Simulation summary

| Compound | Space group | Theory | Result |
|---|---|---|---|
| bcc nickel | - | PBE | volume of the unit cell 21.77 Å³; number of atoms in the cell 2 |
| tetragonal BaCaTi<sub>2</sub>O<sub>6</sub> | P4mm, No. 99 | MACE-MPA-0 (machine-learned potential) | unit-cell volume 127.9 Å³; number of atoms in the cell 10 |
| tetragonal Ti<sub>2</sub>TaMoRh<sub>2</sub> | P4mm, No. 99 | PBEsol | unit cell volume (Z = 1) 91.50 Å³ |
| orthorhombic K<sub>3</sub>Hg<sub>4</sub> | Immm, No. 71 | r2SCAN | unit cell volume 511.6 Å³; number of atoms in the cell 14 |